[r2SCAN+rVV10] rhombohedral potassium lanthanum yttrium telluride K₄LaY₃Te₈ (space group R-3m, #166): mean Bader basin volume (K) = 22.3 Å³, mean Bader basin volume (La) = 23.2 Å³, mean Bader basin volume (Y) = 16.8 Å³, mean Bader basin volume (Te) = 51.3 Å³
[r²SCAN] monoclinic Pd-Au-Al compound Pd₈Au₂Al (space group C2/m, #12): mean Bader basin volume (Pd) = 15.8 Å³, mean Bader basin volume (Au) = 17.2 Å³, mean Bader basin volume (Al) = 6.9 Å³